First-principles data

| formula | symmetry | system | functional | remark | result |
|---|---|---|---|---|---|
| CaNiAl4 | Cmcm | - | r2SCAN meta-GGA | - | mean Bader charge (Ca) 1.28 e; mean Bader charge (Ni) -3.55 e; mean Bader charge (Al) 0.57 e |
| monoclinic Ca$_{2}$NiZn$_{2}$ intermetallic | No. 12 | - | r2SCAN meta-GGA | - | electrons per atom (filled shells, Ni 3d) 9.2; band centre from the Fermi level (filled shells, Ni 3d) -1.57 eV; electrons per atom (filled shells, Zn 3d) 10; band centre from the Fermi level (filled shells, Zn 3d) -7.33 eV |
| monoclinic SI$_{2}$O$_{6}$ | No. 15 | O interstitial (O$_\text{i}$) | r2SCAN+rVV10 with HSE06 band edges | further charges may be stable | unpaired electrons (charge +1) 1; unpaired electrons (charge 0) 0.00; unpaired electrons (charge -2) 0.00 |
| orthorhombic BaB$_{4}$S$_{7}$ | No. 31 | - | HSE06 hybrid DFT | - | electronic permittivity 5.67; refractive index 2.38; birefringence 0.032; reflectance below the gap 0.167; electronic polarisability 29.2 Å³ per formula unit |